r²SCAN gives Mo3NiPtN (space group P213) a ħω_p of 1.42 eV, a Fermi velocity vF (rms) of 2.05 ×10⁵ m/s and a figure of merit ρ0λ of 53.2 ×10⁻¹⁶ Ω m².
r²SCAN predicts that ScMgZr6 (space group Amm2) has a ħω_p of 2.16 eV, a Fermi velocity vF (rms) of 2.15 ×10⁵ m/s, a figure of merit ρ0λ of 24.8 ×10⁻¹⁶ Ω m², a minimum plasma frequency of 1.87 eV, a Drude plasma energy (maximum over directions) of 2.46 eV and a ρ0λ along the best axis of 19.6 ×10⁻¹⁶ Ω m².
r²SCAN predicts that Mg4PdAu5 (space group C2/m) has a ħω_p of 6.68 eV, a Fermi velocity vF (rms) of 10.3 ×10⁵ m/s, a figure of merit ρ0λ of 11.9 ×10⁻¹⁶ Ω m², a minimum plasma frequency of 5.85 eV, a Drude plasma energy (maximum over directions) of 7.23 eV and a ρ0λ along the best axis of 10.5 ×10⁻¹⁶ Ω m².
r2SCAN+rVV10 predicts that AgP2Se6 (space group C2/c) has a ħω_p of 1.09 eV, a Fermi velocity vF (rms) of 1.88 ×10⁵ m/s, a figure of merit ρ0λ of 83.8 ×10⁻¹⁶ Ω m², a minimum plasma frequency of 0.79 eV, a Drude plasma energy (maximum over directions) of 1.45 eV and a ρ0λ along the best axis of 50.7 ×10⁻¹⁶ Ω m².
r²SCAN predicts that LaRuIr2Al4 (space group R-3m) has a ħω_p of 3.74 eV, a Fermi velocity vF (rms) of 4.72 ×10⁵ m/s, a figure of merit ρ0λ of 17.7 ×10⁻¹⁶ Ω m², a minimum plasma frequency of 2.17 eV, a Drude plasma energy (maximum over directions) of 4.32 eV and a ρ0λ along the best axis of 13.6 ×10⁻¹⁶ Ω m².
r²SCAN predicts that NbNiIr2 (space group P4/mmm) has a ħω_p of 4.27 eV, a Fermi velocity vF (rms) of 5.21 ×10⁵ m/s, a figure of merit ρ0λ of 15.4 ×10⁻¹⁶ Ω m², a minimum plasma frequency of 3.78 eV, a Drude plasma energy (maximum over directions) of 4.49 eV and a ρ0λ along the best axis of 13.9 ×10⁻¹⁶ Ω m².
r²SCAN gives Sc6AsP5 (space group C2/m) a ħω_p of 2.69 eV, a Fermi velocity vF (rms) of 7.17 ×10⁵ m/s, a figure of merit ρ0λ of 49.5 ×10⁻¹⁶ Ω m², a minimum plasma frequency of 2.67 eV, a Drude plasma energy (maximum over directions) of 2.72 eV and a ρ0λ along the best axis of 48.4 ×10⁻¹⁶ Ω m².
r2SCAN+rVV10 predicts that La3P2 (space group P-3m1) has a ħω_p of 1.77 eV, a Fermi velocity vF (rms) of 2.80 ×10⁵ m/s, a figure of merit ρ0λ of 48.2 ×10⁻¹⁶ Ω m², a minimum plasma frequency of 1.38 eV, a Drude plasma energy (maximum over directions) of 1.93 eV and a ρ0λ along the best axis of 41.6 ×10⁻¹⁶ Ω m².
r²SCAN predicts that CaCo6Ga6 (space group Immm) has a ħω_p of 3.88 eV, a Fermi velocity vF (rms) of 4.40 ×10⁵ m/s, a figure of merit ρ0λ of 16.2 ×10⁻¹⁶ Ω m², a minimum plasma frequency of 3.18 eV, a Drude plasma energy (maximum over directions) of 4.65 eV and a ρ0λ along the best axis of 11.6 ×10⁻¹⁶ Ω m².
r²SCAN gives Ti3CN2 (space group Immm) a ħω_p of 6.26 eV, a Fermi velocity vF (rms) of 6.34 ×10⁵ m/s, a figure of merit ρ0λ of 8.33 ×10⁻¹⁶ Ω m², a minimum plasma frequency of 5.44 eV, a Drude plasma energy (maximum over directions) of 6.94 eV and a ρ0λ along the best axis of 7.21 ×10⁻¹⁶ Ω m².
r²SCAN predicts that YAu8Al2 (space group C2/m) has a ħω_p of 4.99 eV, a Fermi velocity vF (rms) of 7.94 ×10⁵ m/s, a figure of merit ρ0λ of 16.8 ×10⁻¹⁶ Ω m², a minimum plasma frequency of 3.77 eV, a Drude plasma energy (maximum over directions) of 6.13 eV and a ρ0λ along the best axis of 11.8 ×10⁻¹⁶ Ω m².
r²SCAN predicts that Bi2PdIrO8 (space group P2/m) has a ħω_p of 2.43 eV, a Fermi velocity vF (rms) of 3.47 ×10⁵ m/s, a figure of merit ρ0λ of 31.3 ×10⁻¹⁶ Ω m², a minimum plasma frequency of 1.58 eV, a Drude plasma energy (maximum over directions) of 3.53 eV and a ρ0λ along the best axis of 15.5 ×10⁻¹⁶ Ω m².
r²SCAN predicts that Hf2CoB2 (space group Cmmm) has a ħω_p of 4.15 eV, a Fermi velocity vF (rms) of 4.75 ×10⁵ m/s, a figure of merit ρ0λ of 14.7 ×10⁻¹⁶ Ω m², a minimum plasma frequency of 3.27 eV, a Drude plasma energy (maximum over directions) of 4.88 eV and a ρ0λ along the best axis of 11.1 ×10⁻¹⁶ Ω m².
r²SCAN predicts that Ca3Au2Si4 (space group C2/m) has a ħω_p of 3.71 eV, a Fermi velocity vF (rms) of 5.69 ×10⁵ m/s, a figure of merit ρ0λ of 22.1 ×10⁻¹⁶ Ω m², a minimum plasma frequency of 2.07 eV, a Drude plasma energy (maximum over directions) of 4.90 eV and a ρ0λ along the best axis of 13.5 ×10⁻¹⁶ Ω m².
r²SCAN gives Hf3Co7Ni2 (space group R-3m) a ħω_p of 3.06 eV, a Fermi velocity vF (rms) of 3.03 ×10⁵ m/s, a figure of merit ρ0λ of 17.5 ×10⁻¹⁶ Ω m², a minimum plasma frequency of 2.80 eV, a Drude plasma energy (maximum over directions) of 3.18 eV and a ρ0λ along the best axis of 15.4 ×10⁻¹⁶ Ω m².
r²SCAN predicts that Ag2GaSn (space group P4/mmm) has a ħω_p of 8.87 eV, a Fermi velocity vF (rms) of 13.9 ×10⁵ m/s, a figure of merit ρ0λ of 8.99 ×10⁻¹⁶ Ω m², a minimum plasma frequency of 8.12 eV, a Drude plasma energy (maximum over directions) of 9.22 eV and a ρ0λ along the best axis of 8.30 ×10⁻¹⁶ Ω m².